First-principles data

Calculations on Zn2SnS4 [I-42m] with r²SCAN yield a K of 41.8 GPa.
With r²SCAN, we obtain for CdP2O6 [C2/c] a K of 48.9 GPa.
Calculations on CaCoAgGe [P4/nmm] with r²SCAN yield a K of 55.8 GPa.
Calculations on Sm2Ru3Sn5 [I-43m] with r²SCAN yield a K of 116 GPa.
Calculations on Bi3ScTi3O12 [Pc] with r²SCAN yield a K of 100 GPa.